Calculated properties

uklonskovite (NaMg(SO<sub>4</sub>)F·2H<sub>2</sub>O), conduction electrons
functional: HSE06 + spin-orbit coupling
Seebeck coefficient (1e+18 cm⁻³ doping, 900 K): -552 μV K⁻¹
Seebeck coefficient (1e+19 cm⁻³ doping, 900 K): -355 μV K⁻¹
Seebeck coefficient (1e+20 cm⁻³ doping, 900 K): -170 μV K⁻¹

ZrSnSe<sub>3</sub>S (Pmn2<sub>1</sub>)
functional: r2SCAN+rVV10
Zr 4d electron count per atom (filled states): 2.5
Sn 5s electron count per atom (filled states): 1.2
centre of gravity of the occupied Sn 5s states with respect to the top of the valence band: -7.72 eV
Sn 5p electron count per atom (filled states): 2.0
Se 4p electron count per atom (filled states): 4.5
centre of gravity of the occupied Se 4p states with respect to the top of the valence band: -2.10 eV

CaIn<sub>8</sub>Bi<sub>6</sub> (R-3)
functional: r2SCAN+rVV10
worst-axis ρ<sub>0λ</sub>: 41.2 ×10⁻¹⁶ Ω m²

CoGeS (P2<sub>1</sub>/c), (001) slab, top layer Ge, then S, from the bulk band edges
functional: HSE06
E<sub>vac</sub> − E<sub>VBM</sub>: 4.87 eV